DFT results

| Formula | Space group | Method | Result |
|---|---|---|---|
| hexagonal Mo3Se2S4 | P-6m2, No. 187 | r²SCAN+SOC | magnitude of the valence-band spin splitting 180 meV; CB spin splitting 3 meV |
| monoclinic calcium metatantalate (CaTa2O6) | C2/m, No. 12 | r²SCAN+SOC | magnitude of the valence-band spin splitting 0.00 meV; spin-splitting parameter α of the valence band 0.00 eV Å; CB spin splitting 0.00 meV; conduction band spin splitting parameter α_c 0.00 eV Å |
| Tl2MgCdBr6 | R-3 | r²SCAN+SOC | magnitude of the valence-band spin splitting 0.00 meV; spin-splitting parameter α of the valence band 0.00 eV Å; CB spin splitting 0.00 meV; conduction band spin splitting parameter α_c 0.00 eV Å |
| triclinic C30H48O | P1, No. 1 | r²SCAN+SOC | magnitude of the valence-band spin splitting 0.00 meV; CB spin splitting 0.00 meV |
| orthorhombic BaSb2Se4 | Cmcm, No. 63 | r²SCAN+SOC | magnitude of the valence-band spin splitting 0.00 meV; spin-splitting parameter α of the valence band 0.00 eV Å; CB spin splitting 0.00 meV; conduction band spin splitting parameter α_c 0.00 eV Å |
| rhombohedral YAgTe2 | R-3m, No. 166 | r²SCAN+SOC | magnitude of the valence-band spin splitting 0.00 meV; spin-splitting parameter α of the valence band 0.00 eV Å; CB spin splitting 0.00 meV; conduction band spin splitting parameter α_c 0.00 eV Å |
| tetragonal barium aluminum sulfide (BaAl2S4) | I422, No. 97 | r²SCAN+SOC | magnitude of the valence-band spin splitting 13 meV; spin-splitting parameter α of the valence band 0.18 eV Å; CB spin splitting 0.00 meV |
| monoclinic Rb2Ca2O3 | P21/c, No. 14 | r²SCAN+SOC | magnitude of the valence-band spin splitting 0.00 meV; spin-splitting parameter α of the valence band 0.00 eV Å; CB spin splitting 0.00 meV; conduction band spin splitting parameter α_c 0.00 eV Å |
| tetragonal BiCu2AlSe4 | I-42m, No. 121 | r²SCAN+SOC | magnitude of the valence-band spin splitting 8 meV; spin-splitting parameter α of the valence band 0.21 eV Å; CB spin splitting 360 meV; conduction band spin splitting parameter α_c 1.9 eV Å |
| orthorhombic SrCa2PbS4 | Imma, No. 74 | r²SCAN+SOC | magnitude of the valence-band spin splitting 0.00 meV; spin-splitting parameter α of the valence band 0.00 eV Å; CB spin splitting 0.00 meV; conduction band spin splitting parameter α_c 0.00 eV Å |
| trigonal KAgSeCl6 | P312, No. 149 | r²SCAN+SOC | magnitude of the valence-band spin splitting 25 meV; spin-splitting parameter α of the valence band 0.16 eV Å; CB spin splitting 180 meV |
| monoclinic Cs2SnP2Se6 | P21/c, No. 14 | r²SCAN+SOC | magnitude of the valence-band spin splitting 0.00 meV; spin-splitting parameter α of the valence band 0.00 eV Å; CB spin splitting 0.00 meV; conduction band spin splitting parameter α_c 0.00 eV Å |
| CsRbSiTeS2 | C2/m | r²SCAN+SOC | magnitude of the valence-band spin splitting 0.00 meV; spin-splitting parameter α of the valence band 0.00 eV Å; CB spin splitting 0.00 meV; conduction band spin splitting parameter α_c 0.00 eV Å |
| orthorhombic Sr2ZnBiSb | Cmc21, No. 36 | r²SCAN+SOC | magnitude of the valence-band spin splitting 28 meV; spin-splitting parameter α of the valence band 1.1 eV Å; CB spin splitting 30 meV; conduction band spin splitting parameter α_c 1.4 eV Å |